DFT results

ZrTi2Si2Ge in Cmmm by DFT (PBEsol) => unit-cell volume 188.8 Å³, number of formula units Z 2, volume per atom 15.73 Å³